DFT results

We ran DFT-r2SCAN on HfPt6Zn (P4/mmm) and found that its volume-normalised absorption cross-section of a small spherical particle in water over 400–700 nm is 8.7 μm²/μm³ and its volume-normalised absorption cross-section of a small spherical particle in water over 700–1350 nm is 4.1 μm²/μm³.

We ran DFT-HSE06 on TmHO (F-43m, No. 216) (remark: 4f levels left out) and found that its calculated minimum direct band gap is 5.66 eV.

We ran DFT-HSE06 on Sc2AsTe (R3m, No. 160) and found that its calculated electronic band gap is 0.00 eV.

When Rh on Ti's site in rutile TiO2 (P42/mnm) is calculated with DFT-HSE06, the 300 K emission peak width (FWHM) for capture of a CBM electron by the 0 charge state is 0.60 eV.

Experiment gives CdSe (P63mc) a band gap of 1.75 eV (wurtzite, 298 K). When wurtzite CdSe (P63mc) is calculated with vdW-DF2 (remark: doubtful: the gap is so narrow that the bands may be crossed or inverted), the calculated electronic band gap is 0.08 eV.

We ran r2SCAN+rVV10 on Ag2S (silver(I) sulfide) (Cmcm, No. 63) and found that its magnetic moment per atom is 0.00 μB/atom.

We ran r2SCAN+rVV10 with HSE06 band edges on a vacant O site (Va_O) in Ta6O13(TeO3)2 (P6_3/m, No. 176) (12i position, fractional coordinates 0.06, 0.63, 0.56) and found that its zero-phonon line (ZPL) for hole capture at q = 0 is 2.35 eV, its Franck-Condon shift dFC for capture of a hole by a center of charge 0 is 0.76 eV, its mean phonon energy ħω for hole capture at q = 0 is 66 meV, its ΔEb (classical, nonradiative hole capture, q = 0) is 0.84 eV, its PL peak position for radiative hole capture by the 0 charge state is 1.59 eV and its free-to-bound emission linewidth at 300 K (hole capture in charge state 0) is 0.57 eV.

When LiSr3NbO6 (R-3c, No. 167) is calculated with DFT-r2SCAN, the phonon contribution to the Helmholtz free energy (T = 50 K) is 52 meV per atom, the phonon contribution to the Helmholtz free energy (T = 100 K) is 50 meV per atom, the phonon contribution to the Helmholtz free energy (T = 200 K) is 37 meV per atom, the phonon contribution to the Helmholtz free energy (T = 298 K) is 16 meV per atom, the phonon contribution to the Helmholtz free energy (T = 600 K) is -88 meV per atom and the phonon contribution to the Helmholtz free energy (T = 1000 K) is -283 meV per atom.

We ran DFT-r2SCAN on HfIrGa2 (Cmcm, No. 63) and found that its elastic tensor component C11 is 260 GPa, its elastic tensor component C12 is 119 GPa, its elastic tensor component C13 is 162 GPa, its elastic tensor component C22 is 319 GPa, its elastic tensor component C23 is 106 GPa and its elastic tensor component C33 is 188 GPa.

We ran DFT-r2SCAN on Hf2Co2Ir2ZnAl (P-4m2, No. 115) (remark: metallic, and in good metals electrons carry most of the heat) and found that its bulk/shear modulus ratio is 2.46, its longitudinal sound velocity vL is 4.69 km/s, its transverse speed of sound is 2.41 km/s, its Debye-averaged speed of sound is 2.70 km/s, its ΘD is 327 K and its minimum lattice thermal conductivity is 0.88 W/m-K.

We ran r2SCAN+rVV10 on tungsten carbide (10-10) [P-6m2]/thallium bromide (110) [Pm-3m] (remark: this method failed a lab check: work of separation) and found that its interfacial work of separation is 0.48 J/m².

We ran DFT-r2SCAN on Nb2AuGa (P4/mmm) and found that its main component Vzz of the EFG tensor at Nb is -4.25 ×10²¹ V/m², its EFG asymmetry (Nb) is 0.32, its Nb quadrupolar coupling constant CQ (absolute value) is 32.9 MHz, its frequency of the uppermost Nb NQR line is 5.44 MHz, its main component Vzz of the EFG tensor at Ga is -8.51 ×10²¹ V/m² and its EFG asymmetry (Ga) is 0.00.

When La4ScS7 (Cm) is calculated with r2SCAN+rVV10, the main component Vzz of the EFG tensor at Sc is -0.81 ×10²¹ V/m², the EFG asymmetry (Sc) is 0.58, the Sc quadrupolar coupling constant CQ (absolute value) is 4.32 MHz and the frequency of the uppermost Sc NQR line is 0.892 MHz.

We ran DFT-r2SCAN on ordered Cs0.5Na0.5ZnP (P-3m1, No. 164) and found that its in-plane (ab) hole effective mass is 0.31 m0 and its m*h,∥c is 12 m0.

We ran optB88-vdW on Sr2ZnO3(001) (C2/c, No. 15) (5.9 Å slab) and found that its surface electron affinity χ is 2.80 eV.

When Ca3AgIn (Cmcm, No. 63) is calculated with DFT-r2SCAN (remark: metallic, and in good metals electrons carry most of the heat), the bulk/shear modulus ratio is 1.74, the longitudinal sound velocity vL is 3.75 km/s, the transverse speed of sound is 2.14 km/s, the Debye-averaged speed of sound is 2.38 km/s, the ΘD is 228 K and the minimum lattice thermal conductivity is 0.46 W/m-K.

When YNi2Ga (P63/mmc) is calculated with AM05 (remark: doubtful: it includes the strain energy of another functional's geometry), the E_form is -0.53 eV per atom.

We ran DFT-r2SCAN on Sc2MnGaC (P4/mmm, No. 123) (remark: metallic, and in good metals electrons carry most of the heat) and found that its bulk/shear modulus ratio is 1.27, its longitudinal sound velocity vL is 6.88 km/s, its transverse speed of sound is 4.26 km/s, its Debye-averaged speed of sound is 4.70 km/s, its ΘD is 557 K and its minimum lattice thermal conductivity is 1.4 W/m-K.

When the rhodium(110)/monolayer tin selenide junction is calculated with r2SCAN+rVV10 (remark: the sheet didn't stay whole), the unrelaxed W_sep is 4.242 J/m², the interlayer distance is 1.416 Å and the contact work function is 4.521 eV.

When Mg2Ga2Se5 (P-3m1, No. 164) is calculated with HSE06 + spin-orbit coupling, the intrinsic σ/τ at 900 K is 0.0023 ×10¹⁸ per Ω m s.

We ran DFT-r2SCAN on Pu2Os3Si (R-3m, No. 166) and found that its volume-normalised absorption cross-section of a small spherical particle in water over 400–700 nm is 12 μm²/μm³ and its volume-normalised absorption cross-section of a small spherical particle in water over 700–1350 nm is 3.3 μm²/μm³.

When N on the Zn site (N_Zn) in Zn2GaPN4 (I-4, No. 82) (Wyckoff position 2a (0, 0, 0)) is calculated with r2SCAN with HSE06 band edges (remark: further charges may be stable), the no. of unpaired e⁻ (charge +1) is 0.00, the no. of unpaired e⁻ (charge 0) is 1, the no. of unpaired e⁻ (charge -1) is 0.00 and the no. of unpaired e⁻ (charge -2) is 1.

When Cu5Sn2S7 (C2, No. 5) is calculated with DFT-r2SCAN, the (ρλ)_max (worst transport axis) is 48.3 ×10⁻¹⁶ Ω m².

When Cs2Rb5Au3O2 (I4/mmm, No. 139) is calculated with DFT-r2SCAN, the main component Vzz of the EFG tensor at Cs is -14.1 ×10²¹ V/m², the EFG asymmetry (Cs) is 0.00, the Cs quadrupolar coupling constant CQ (absolute value) is 1.17 MHz, the frequency of the uppermost Cs NQR line is 0.251 MHz and the EFG asymmetry (O) is 0.00.